DFT results

1. Cl$_{2}$Sn in No. 11: r2SCAN unit-cell edge length a 5.735 angstrom, unit-cell edge length b 4.172 angstrom, c lattice constant 8.240 angstrom, mass per unit volume 3.441 g/cc, ⟨d$_{NN}$⟩ 2.636 angstrom, average nearest-neighbor distance around Sn (CN = 7) 3.018 angstrom; vs measured: Cl2Sn (phase not stated): density = 3.95 g/cm³ (orthorhombic)
2. Ta2Te3, sheet: r2SCAN unit-cell edge length a 3.488 angstrom, unit-cell edge length b 20.60 angstrom, thickness between the outermost atoms 4.855 angstrom